Computed values

Within r²SCAN+rVV10, FeMo2Te4 (space group P1) is found to have an enthalpy of formation of -0.20 eV per atom.

Within optB88-vdW, V$_{2}$SnPtS$_{8}$ (space group P3m1, No. 156) (remark: doubtful: it includes the strain energy of another functional's geometry) is found to have an enthalpy of formation of -0.72 eV per atom.